First-principles data

Compound; Symmetry; Theory; Result
Zn5Te4S; R3m; HSEsol; "cell volume (hexagonal axes) 786.0 Å³; number of formula units Z 3"
TaMo2; Fd-3m; PET-OMat-S (machine-learned potential); "cell volume 412.1 Å³; number of atoms in the cell 24"